Simulation summary

intermetallic Sr$_2$NiIr$_2$ in No. 71; DFT (r2SCAN); interband ε$_2$ at 0.5 eV 12; interband ε$_2$ at 0.75 eV 14; interband ε$_2$ at 1 eV 16; interband ε$_2$ at 1.25 eV 15; interband ε$_2$ at 1.5 eV 15; interband ε$_2$ at 2 eV 11
MgGaAl2 in P4/mmm; DFT (r2SCAN); interband ε$_2$ at 3 eV 8.5; interband ε$_2$ at 5 eV 1.6
intermetallic Ti$_2$MnCu in No. 123; DFT (r2SCAN); interband ε$_2$ at 0.5 eV 44; interband ε$_2$ at 0.75 eV 24; interband ε$_2$ at 1 eV 30; interband ε$_2$ at 1.25 eV 25; interband ε$_2$ at 1.5 eV 23; interband ε$_2$ at 2 eV 13
Cu$_2$HgGeTe$_2$Se$_2$ in No. 5; r2SCAN+rVV10; interband ε$_2$ at 0.5 eV 4.6; interband ε$_2$ at 0.75 eV 5.1; interband ε$_2$ at 1 eV 6.3; interband ε$_2$ at 1.25 eV 10; interband ε$_2$ at 1.5 eV 12; interband ε$_2$ at 2 eV 7.3
intermetallic V$_6$MoIr in No. 38; DFT (r2SCAN); interband ε$_2$ at 0.5 eV 92; interband ε$_2$ at 0.75 eV 73; interband ε$_2$ at 1 eV 54; interband ε$_2$ at 1.25 eV 44; interband ε$_2$ at 1.5 eV 37; interband ε$_2$ at 2 eV 28
intermetallic Ta$_2$VMo in No. 123; DFT (r2SCAN); interband ε$_2$ at 3 eV 20; interband ε$_2$ at 5 eV 15
intermetallic MnCu$_3$ in No. 139; DFT (r2SCAN); interband ε$_2$ at 3 eV 14; interband ε$_2$ at 5 eV 5.7
Ti2PtAl in F-43m; DFT (r2SCAN); interband ε$_2$ at 3 eV 19; interband ε$_2$ at 5 eV 12
intermetallic CrRh$_7$ in No. 225; DFT (r2SCAN); interband ε$_2$ at 3 eV 16; interband ε$_2$ at 5 eV 5.2
intermetallic CaLaNiRh in No. 38; DFT (r2SCAN); interband ε$_2$ at 3 eV 14; interband ε$_2$ at 5 eV 4.5
intermetallic La$_2$Pd$_5$Ga$_3$ in No. 72; DFT (r2SCAN); interband ε$_2$ at 0.5 eV 89; interband ε$_2$ at 0.75 eV 52; interband ε$_2$ at 1 eV 39; interband ε$_2$ at 1.25 eV 28; interband ε$_2$ at 1.5 eV 22; interband ε$_2$ at 2 eV 15
yttrium gold silicide (Y$_2$Au$_6$Si$_3$) in No. 189; DFT (r2SCAN); interband ε$_2$ at 0.5 eV 68; interband ε$_2$ at 0.75 eV 54; interband ε$_2$ at 1 eV 44; interband ε$_2$ at 1.25 eV 33; interband ε$_2$ at 1.5 eV 28; interband ε$_2$ at 2 eV 12
intermetallic ZrPd$_5$ in No. 12; DFT (r2SCAN); interband ε$_2$ at 0.5 eV 39; interband ε$_2$ at 0.75 eV 38; interband ε$_2$ at 1 eV 36; interband ε$_2$ at 1.25 eV 32; interband ε$_2$ at 1.5 eV 28; interband ε$_2$ at 2 eV 27
barium rhodium copper antimonide (BaRhCuSb$_2$) in No. 129; DFT (r2SCAN); interband ε$_2$ at 0.5 eV 42; interband ε$_2$ at 0.75 eV 29; interband ε$_2$ at 1 eV 19; interband ε$_2$ at 1.25 eV 15; interband ε$_2$ at 1.5 eV 11; interband ε$_2$ at 2 eV 7.6
yttrium zirconium telluride (YZrTe$_3$) in No. 12; r2SCAN+rVV10; interband ε$_2$ at 0.5 eV 13; interband ε$_2$ at 0.75 eV 4.0; interband ε$_2$ at 1 eV 5.1; interband ε$_2$ at 1.25 eV 3.5; interband ε$_2$ at 1.5 eV 4.9; interband ε$_2$ at 2 eV 10
intermetallic Ba$_2$LaIn$_3$ in No. 65; DFT (r2SCAN); interband ε$_2$ at 3 eV 6.6; interband ε$_2$ at 5 eV 4.6
intermetallic VCu$_3$Zn$_2$ in No. 123; DFT (r2SCAN); interband ε$_2$ at 3 eV 14; interband ε$_2$ at 5 eV 7.4
Pd12Sn3Bi in P4/mmm; DFT (r2SCAN); interband ε$_2$ at 3 eV 12; interband ε$_2$ at 5 eV 6.3
intermetallic ScNiZn$_3$ in No. 221; DFT (r2SCAN); interband ε$_2$ at 3 eV 10; interband ε$_2$ at 5 eV 7.7
intermetallic CaRuZn$_3$ in No. 63; DFT (r2SCAN); interband ε$_2$ at 0.5 eV 71; interband ε$_2$ at 0.75 eV 44; interband ε$_2$ at 1 eV 40; interband ε$_2$ at 1.25 eV 30; interband ε$_2$ at 1.5 eV 24; interband ε$_2$ at 2 eV 20
calcium platinum antimonide (Ca$_3$Pt$_8$Sb) in No. 160; DFT (r2SCAN); interband ε$_2$ at 3 eV 15; interband ε$_2$ at 5 eV 6.5
gadolinium nickel borocarbide in No. 139; DFT (r2SCAN); interband ε$_2$ at 0.5 eV 33; interband ε$_2$ at 0.75 eV 20; interband ε$_2$ at 1 eV 15; interband ε$_2$ at 1.25 eV 15; interband ε$_2$ at 1.5 eV 18; interband ε$_2$ at 2 eV 19
intermetallic LaScRh$_2$Ga$_2$ in No. 164; DFT (r2SCAN); interband ε$_2$ at 0.5 eV 60; interband ε$_2$ at 0.75 eV 43; interband ε$_2$ at 1 eV 30; interband ε$_2$ at 1.25 eV 25; interband ε$_2$ at 1.5 eV 22; interband ε$_2$ at 2 eV 17
YMg2Au3 in P-3m1; DFT (r2SCAN); interband ε$_2$ at 3 eV 7.5; interband ε$_2$ at 5 eV 4.3